Within r2SCAN+rVV10 with HSE06 band edges, orthorhombic Sr2PdO3(001) covered by orthorhombic HfTe5(010) (remark: this method failed a lab check: a barrier's change between two metals on one substrate) is found to have an n-type barrier height of 1.10 eV and a p-type barrier height of 0.93 eV.

Within r2SCAN+rVV10 with HSE06 band edges, orthorhombic LiC(101) covered by fcc Pt(111) (remark: this method failed a lab check: a barrier's change between two metals on one substrate) is found to have an n-type barrier height of 1.31 eV and a p-type barrier height of 3.34 eV.

a TaS2/diamond(111) stack was studied in r2SCAN with HSE06 band edges (remark: this method failed its lab check), where its n-type barrier height equals 4.15 eV and its p-type barrier height equals 1.14 eV.

Fm-3m AcH2(111) on Cmc21 Si2N2O(110) was studied in r2SCAN+rVV10 with HSE06 band edges (remark: this method failed a lab check: a barrier's change between two metals on one substrate), where its n-type barrier height equals 3.11 eV and its p-type barrier height equals 3.54 eV.

a Ru(0001) coating on ScPO4(100) (zircon type) was studied in r2SCAN+rVV10 with HSE06 band edges, where its n-type barrier height equals 2.40 eV.

a Zr5Si3/Ge(110) stack was studied in r2SCAN with HSE06 band edges, where its n-type barrier height equals 0.489 eV and its p-type barrier height equals 0.164 eV.

perovskite CaSnO3(100) covered by rutile RuO2(100) was studied in r2SCAN+rVV10 with HSE06 band edges (remark: this method failed a lab check: a barrier's change between two metals on one substrate), where its n-type barrier height equals 1.11 eV and its p-type barrier height equals 3.10 eV.

a Cr3Si/Si(001) stack, with Ca segregation was studied in r2SCAN with HSE06 band edges (remark: this method failed its lab check), where its n-type barrier height equals 0.35 eV and its p-type barrier height equals 0.77 eV.

the interface between B2Ti2O7 and GaN was studied in r2SCAN with hybrid band edges (remark: a learned potential made the glass; this method failed a lab check: barrier for electrons), where its conduction-edge offset (B2Ti2O7 minus GaN) equals 1.41 eV.

La4Rh3 on Si(111) was studied in r2SCAN with HSE06 band edges (remark: this method failed its lab check), where its n-type barrier height equals 0.28 eV and its p-type barrier height equals 0.84 eV.

Within r2SCAN+rVV10 with HSE06 band edges, orthorhombic BaMgF4(010) covered by hexagonal TaSi2(10-10) (remark: this method failed a lab check: a barrier's change between two metals on one substrate) is found to have an n-type barrier height of 2.26 eV and a p-type barrier height of 7.21 eV.

monolayer WSe2 on Cu(111) was studied in r2SCAN+rVV10 with HSE06 band edges (remark: this method failed a lab check: a barrier's change between two contacts, against spectra), where its n-type barrier height equals 0.633 eV and its p-type barrier height equals 1.12 eV.

cubic Gd2O3(110) covered by fcc Th(111) was studied in r2SCAN+rVV10 with HSE06 band edges (remark: this method failed a lab check: a barrier's change between two metals on one substrate; 4f levels left out), where its n-type barrier height equals 0.86 eV and its p-type barrier height equals 4.54 eV.

Within r2SCAN+rVV10 with HSE06 band edges, cubic Y3Al5O12(110) covered by fcc Au(110) (remark: this method failed a lab check: a barrier's change between two metals on one substrate) is found to have an n-type barrier height of 3.33 eV and a p-type barrier height of 2.91 eV.

rhombohedral CuAlO2(01-12) covered by hexagonal Ru(10-10) was studied in r2SCAN+rVV10 with HSE06 band edges (remark: this method failed a lab check: a barrier's change between two metals on one substrate), where its n-type barrier height equals 1.89 eV and its p-type barrier height equals 1.61 eV.

Within r2SCAN+rVV10 with HSE06 band edges, 1L SnSe on a Ti(10-10) electrode (remark: the sheet didn't stay whole; this method failed a lab check: a barrier's change between two contacts, against spectra) is found to have an n-type barrier height of 0.511 eV and a p-type barrier height of 1.034 eV.

Pt(111) on LaGaO3(120) (orthorhombic perovskite structure) was studied in r2SCAN+rVV10 with HSE06 band edges, where its n-type barrier height equals 2.91 eV.

orthorhombic BaCu2Se2(100) covered by tetragonal Ti5Se4(110) was studied in r2SCAN+rVV10 with HSE06 band edges (remark: this method failed a lab check: a barrier's change between two metals on one substrate), where its n-type barrier height equals 0.80 eV and its p-type barrier height equals 0.89 eV.

the interface between Ca0.6Si0.4O1.4 and GaN was studied in r2SCAN with hybrid band edges (remark: a learned potential made the glass; this method failed a lab check: barrier for electrons), where its conduction-edge offset (Ca0.6Si0.4O1.4 minus GaN) equals 2.46 eV.

Within r2SCAN+rVV10 with HSE06 band edges, rock-salt LiI(100) covered by cubic AuZn(110) (remark: this method failed a lab check: a barrier's change between two metals on one substrate) is found to have an n-type barrier height of 3.15 eV and a p-type barrier height of 1.81 eV.

Within r2SCAN+rVV10 with HSE06 band edges, Im-3m Na(110) on P63/mmc InSe(0001) (remark: this method failed a lab check: a barrier's change between two metals on one substrate) is found to have an n-type barrier height of -0.40 eV and a p-type barrier height of 1.52 eV.

Within r2SCAN with HSE06 band edges, a NiZn/3C-SiC(110) stack (remark: this method failed its lab check) is found to have an n-type barrier height of 0.63 eV and a p-type barrier height of 1.60 eV.

Within r2SCAN+rVV10 with HSE06 band edges, a K(110) coating on SiC(10−10) (4H structure) is found to have an n-type barrier height of 1.57 eV.

PdSb2 on 6H-SiC(0001) was studied in r2SCAN with HSE06 band edges (remark: this method failed its lab check), where its n-type barrier height equals 1.34 eV and its p-type barrier height equals 1.57 eV.

trigonal Te(10-10) covered by fcc Ni(100) was studied in r2SCAN+rVV10 with HSE06 band edges (remark: this method failed a lab check: a barrier's change between two metals on one substrate), where its n-type barrier height equals 0.223 eV and its p-type barrier height equals 0.189 eV.

1L MoTe2 on a Pt(100) electrode was studied in r2SCAN+rVV10 with HSE06 band edges (remark: this method failed a lab check: a barrier's change between two contacts, against spectra), where its n-type barrier height equals 0.814 eV and its p-type barrier height equals 0.562 eV.

Within r2SCAN+rVV10 with HSE06 band edges, Pbcn W2C(010) on P21 Te2O5(001) (remark: this method failed a lab check: a barrier's change between two metals on one substrate) is found to have an n-type barrier height of 1.04 eV and a p-type barrier height of 2.29 eV.

a Ce(111) coating on LiYF4(112) (scheelite type) was studied in r2SCAN+rVV10 with HSE06 band edges, where its n-type barrier height equals 2.63 eV.

Within r2SCAN with HSE06 band edges, a Sr/AlGaAs2(110) stack (remark: this method failed a lab check: a barrier's change between two contacts on one III–V crystal; this method failed a lab check: a barrier's change between two nitrides or other such compounds on Si or Ge) is found to have an n-type barrier height of 0.67 eV and a p-type barrier height of 1.07 eV.

Within r2SCAN+rVV10 with HSE06 band edges, orthorhombic Ca2SiO4(010) covered by fcc Ag(111), coincidence cell 2 (remark: this method failed a lab check: a barrier's change between two metals on one substrate) is found to have an n-type barrier height of 2.43 eV and a p-type barrier height of 3.50 eV.

Within r2SCAN+rVV10 with HSE06 band edges, hexagonal LiO(0001) covered by hexagonal Mg(0001) (remark: this method failed a lab check: a barrier's change between two metals on one substrate) is found to have an n-type barrier height of 2.55 eV and a p-type barrier height of 1.82 eV.

orthorhombic LaOS(110) covered by rhombohedral Zr3O(10-11) was studied in r2SCAN+rVV10 with HSE06 band edges (remark: this method failed a lab check: a barrier's change between two metals on one substrate), where its n-type barrier height equals 0.733 eV and its p-type barrier height equals 1.78 eV.